{"formula": "In2Li2S6Si", "sg": "Cc", "xc": "r2SCANh", "unit cell volume [Å³]": 979.4, "number of formula units Z": 4}
{"formula": "CaGeK8S16Sc6", "sg": "P2/m", "xc": "r2SCANh", "unit cell volume [Å³]": 741.8, "number of atoms in the cell": 32}
{"formula": "Al6LaSr", "sg": "P4/nmm", "xc": "r2SCAN meta-GGA", "unit cell volume (16 atoms) [Å³]": 368.0}
{"formula": "CuGaOTe", "sg": "P4/nmm", "xc": "SevenNet-l3i5 (machine-learned potential)", "unit cell volume [Å³]": 127.8, "number of formula units Z": 2, "volume per atom [Å³]": 15.97}
{"formula": "beta-yttrium disilicate", "xc": "DFT-LDA", "unit cell volume [Å³]": 276.2, "number of formula units Z": 2, "volume per atom [Å³]": 12.56}
{"formula": "CaInLaO6Sn", "sg": "Pc", "xc": "r2SCAN meta-GGA", "unit cell volume [Å³]": 265.4, "number of atoms in the cell": 20}
{"formula": "Ir2Sc4Zn", "sg": "R-3m", "xc": "PET-OMat-S (machine-learned potential)", "unit cell volume (hexagonal axes, Z = 3) [Å³]": 405.6}
{"formula": "LaSc2Br3At6", "sg": "Cm", "xc": "HSE06+D3(BJ)", "unit cell volume (Z = 2) [Å³]": 880.7}
{"formula": "AsHfNbP", "sg": "P63mc", "xc": "PET-OMat-S (machine-learned potential)", "unit cell volume (8 atoms) [Å³]": 145.1}
{"formula": "CdP2S6Zn", "sg": "C2", "xc": "PET-OMat-S+D3(BJ) (machine-learned potential)", "unit cell volume [Å³]": 412.9, "number of atoms in the cell": 20}
{"formula": "SrRh2Ga3", "sg": "Cmcm", "xc": "r2SCAN meta-GGA", "unit cell volume (Z = 4) [Å³]": 447.6}
{"formula": "ScBN2", "sg": "P-6m2", "xc": "DFT-LDA", "unit cell volume (4 atoms) [Å³]": 41.55, "volume per atom [Å³]": 10.39}
{"formula": "CuPdW", "sg": "Cmcm", "xc": "DFT (PBEsol)", "unit cell volume [Å³]": 164.9, "number of atoms in the cell": 12, "volume per atom [Å³]": 13.74}
{"formula": "copper(II) selenide", "sg": "P4/nmm", "xc": "PBE+D3(BJ)", "unit cell volume [Å³]": 72.05, "number of atoms in the cell": 4, "volume per atom [Å³]": 18.01}
{"formula": "Pd2RuTi2", "sg": "I4/mmm", "xc": "r2SCAN meta-GGA", "unit cell volume [Å³]": 149.2, "number of atoms in the cell": 10}
{"formula": "AgCaIn", "sg": "I4/mmm", "xc": "rMS-RPBEl", "unit cell volume (12 atoms) [Å³]": 323.3, "volume per atom [Å³]": 26.94}
{"formula": "Be3B2O6", "sg": "P42/mnm", "xc": "DFT (PBEsol)", "unit cell volume (22 atoms) [Å³]": 152.0}
{"formula": "Sc4AgC2I", "sg": "R-3m", "xc": "r2SCAN+rVV10", "unit cell volume (hexagonal axes, 24 atoms) [Å³]": 430.1}
{"formula": "type-I clathrate Au3Ba4Si20", "xc": "r2SCAN meta-GGA", "unit cell volume [Å³]": 1143, "number of formula units Z": 2}
{"formula": "Ge3SiZr4", "sg": "Pmm2", "xc": "DFT (PBE)", "unit cell volume [Å³]": 171.3, "number of formula units Z": 1}
{"formula": "KNaSnZn", "sg": "Pmmn", "xc": "r2SCAN+rVV10", "unit cell volume [Å³]": 485.8, "number of formula units Z": 4, "volume per atom [Å³]": 30.36}
{"formula": "AuBi3Ga2", "sg": "P6/mmm", "xc": "DFT (PBEsol)", "unit cell volume (6 atoms) [Å³]": 148.8}
{"formula": "sodium metaphosphate", "sg": "R-3c", "xc": "DFT (PBE)", "unit cell volume (hexagonal axes, 30 atoms) [Å³]": 247.6, "volume per atom [Å³]": 8.252}
{"formula": "PtCu4", "sg": "I4/m", "xc": "PET-OMAD-S (machine-learned potential)", "unit cell volume [Å³]": 121.6, "number of formula units Z": 2, "volume per atom [Å³]": 12.16}